Calculated properties

1. GaZnNa2F8 (Cmmm, No. 65): r2SCAN total magnetic moment 0.00 μB/formula unit
2. V6Al4Ga3Zn10CuN24 (P1, No. 1): r2SCAN net magnetic moment per f.u. 0.00 Bohr magnetons